Calculated properties

PBEsol run on TaRuCu₃Pt in R3m finished: energy of formation = -0.06 eV per atom
r2SCAN+rVV10 run on RuIrTeO₆ in P2₁ finished: energy of formation = -1.09 eV per atom
r2SCAN run on ScNb₂Ga₄ in I4/mmm finished: energy of formation = -0.50 eV per atom
PBEsol run on ZrAu in Pmma finished: energy of formation = -0.56 eV per atom
r2SCAN run on Zr₂Nb₄Ga₃C₃ in C2/c finished: energy of formation = -0.71 eV per atom
r2SCAN run on Cd₂BeO₃ in Cmc2₁ finished: energy of formation = -1.75 eV per atom
LDA run on Ga₂GeS in I4̄2d (remark: doubtful: it includes the strain energy of another functional's geometry) finished: energy of formation = -0.34 eV per atom
r2SCAN+rVV10 run on LiVIr₂ in Fm3̄m finished: energy of formation = -0.53 eV per atom